Simulation summary

[DFT-r2SCAN] Mn3Be (Fm-3m, No. 225): volume of the unit cell (16 atoms) = 205.6 Å³
[DFT-PBEsol] NiZnAl (Imma, No. 74): volume of the unit cell (12 atoms) = 175.2 Å³